Computed values

Formula; Space group; Functional; Remark; Result
CdFr2PbPo4; C2; r²SCAN+rVV10; -; volume of the conventional unit cell (16 atoms) 718.4 Å³
Au3InSb2; I4/mmm; SevenNet-0 (machine-learned potential); doubtful: it relaxed to a cell whose proportions differ from the given one's by over 8%; "volume of the conventional unit cell 286.0 Å³; number of formula units Z 2"
HfPdPb; F-43m; DFT (LDA); -; "volume of the conventional unit cell 250.5 Å³; number of formula units Z 4; volume per atom 20.88 Å³"
PbTe2Zn; R3m; r²SCAN+D3(BJ); -; volume of the conventional unit cell (hexagonal axes, 12 atoms) 414.5 Å³